First-principles data

Q: What does OFR2 give for the Zr-Cu-Pb compound ZrCu2Pb [P63/mmc, No. 194]?
A: The cell volume (Z = 2) is 138.6 Å³.

Task: estimate the AM05 result for InB3N4 [Cm, No. 8].
Answer: cell volume (16 atoms) 166.8 Å³ and volume per atom 10.42 Å³

Task: estimate the EAM (force field) result for the Ta-Co compound TaCo2 [Fd-3m, No. 227].
Answer: cell volume (24 atoms) 312.6 Å³

Task: estimate the r2SCAN meta-GGA result for Li3Ge2Si4N9 [P1].
Answer: cell volume 181.8 Å³ and number of atoms in the cell 18

Q: What does r2SCAN+rVV10 give for TiSe2 (titanium diselenide) [P42/mnm, No. 136]?
A: The cell volume (Z = 2) is 135.2 Å³ and the volume per atom is 22.53 Å³.

Task: estimate the HSE06 hybrid DFT result for potassium silver selenide (KAgSe) [Cmcm, No. 63].
Answer: cell volume (12 atoms) 366.2 Å³

Q: What does DFT (PBEsol) give for Ti5V [Amm2]?
A: The cell volume (12 atoms) is 192.0 Å³.

Q: What does SevenNet-0 (machine-learned potential) give for Sc6Al2NO [Fm-3m, No. 225]?
A: The cell volume (40 atoms) is 691.3 Å³ and the volume per atom is 17.28 Å³.

Task: estimate the PET-OMAD-S (machine-learned potential) result for rock-salt TaC [Fm-3m].
Answer: cell volume (8 atoms) 87.53 Å³

Task: estimate the r2SCAN meta-GGA result for LiAlTe2 [I-42d].
Answer: cell volume 482.6 Å³, number of formula units Z 4 and volume per atom 30.16 Å³

Q: What does r2SCAN+U give for copper iridium fluoride (CuIrF6) [C2/c, No. 15]?
A: The cell volume is 388.5 Å³, the number of formula units Z is 4 and the volume per atom is 12.14 Å³.

Q: What does r2SCAN meta-GGA give for ordered Cs3TeSe0.5S0.5 [P3, No. 143]?
A: The cell volume is 478.5 Å³ and the number of atoms in the cell is 10.

Task: estimate the PET-MAD-S 1.6+D3(BJ) (machine-learned potential) result for ordered Zn0.25Hg0.75Se0.5Te0.5 [Cmm2, No. 35].
Answer: cell volume (16 atoms) 480.9 Å³

Q: What does r2SCAN meta-GGA give for Ag2ZnAsSeS3 [Cc, No. 9]?
A: The cell volume (Z = 4) is 740.1 Å³ and the volume per atom is 23.13 Å³.

Q: What does PET-OMAD-S (machine-learned potential) give for the Rh-Zn compound Rh3Zn [P4/mmm, No. 123]?
A: The cell volume is 53.51 Å³ and the number of formula units Z is 1.

Q: What does DFT-LDA give for BeInAlSe2S2 [C2, No. 5]?
A: The cell volume (14 atoms) is 299.8 Å³.

Task: estimate the SevenNet-0 (machine-learned potential) result for RbMoTeO6 [P312, No. 149].
Answer: cell volume (Z = 1) 155.9 Å³ and volume per atom 17.33 Å³

Q: What does DFT (PBEsol) give for B1 cadmium oxide?
A: The cell volume is 102.9 Å³ and the number of atoms in the cell is 8.

Task: estimate the PET-OMat-S (machine-learned potential) result for lead silicide (PbSi5) [P-1, No. 2].
Answer: cell volume (Z = 2) 278.6 Å³

Task: estimate the DFT (PBEsol) result for silver gallium bismuth telluride (AgGa2BiTe2) [I-4m2, No. 119].
Answer: cell volume (Z = 2) 367.4 Å³

Q: What does r2SCAN meta-GGA give for barium strontium indium arsenide (Ba2SrIn2As4) [C2/m, No. 12]?
A: The cell volume is 547.6 Å³, the number of atoms in the cell is 18 and the volume per atom is 30.42 Å³.

Q: What does rev-vdW-DF2 give for Sb2Se [P-3m1, No. 164]?
A: The cell volume is 261.3 Å³ and the number of formula units Z is 3.

Q: What does r2SCAN+U give for Na5Fe3O8 [P2/m]?
A: The cell volume (Z = 1) is 171.4 Å³ and the volume per atom is 10.71 Å³.

Task: estimate the DFT (PBEsol) result for SiO2 (silica) [P1, No. 1].
Answer: cell volume (Z = 4) 207.1 Å³ and volume per atom 17.26 Å³

Q: What does TPSS give for CrB-type calcium monosilicide [Cmcm, No. 63]?
A: The cell volume is 189.6 Å³, the number of atoms in the cell is 8 and the volume per atom is 23.70 Å³.

Q: What does optB86b-vdW give for lead gallium chloride (PbGaCl3) [R3c, No. 161]?
A: The cell volume (hexagonal axes, Z = 6) is 836.4 Å³ and the volume per atom is 27.88 Å³.

Q: What does DFT (PBEsol) give for the Ag-In-Ga-Sn compound Ag2InGa2Sn3 [C222, No. 21]?
A: The cell volume is 344.7 Å³ and the number of formula units Z is 2.

Q: What does MACE-MPA-0 (machine-learned potential) give for the Hf-Nb-In compound Hf5Nb3In4 [Cm, No. 8] (remark: doubtful: it relaxed to a cell whose proportions differ from the given one's by over 8%)?
A: The cell volume (Z = 2) is 499.1 Å³.

Q: What does PET-OMat-S (machine-learned potential) give for Y3Rh2ZnIn3 [P-62m]?
A: The cell volume is 196.0 Å³, the number of atoms in the cell is 9 and the volume per atom is 21.77 Å³.

Task: estimate the r2SCAN meta-GGA result for Cu2TiSn [P4/mmm].
Answer: cell volume (4 atoms) 61.52 Å³

Q: What does PET-OMAD-S (machine-learned potential) give for Al3P2As [P3m1, No. 156]?
A: The cell volume (6 atoms) is 127.4 Å³.

Q: What does HSE06 hybrid DFT give for ScB3As4 [P-4m2, No. 115]?
A: The cell volume (Z = 1) is 129.0 Å³ and the volume per atom is 16.12 Å³.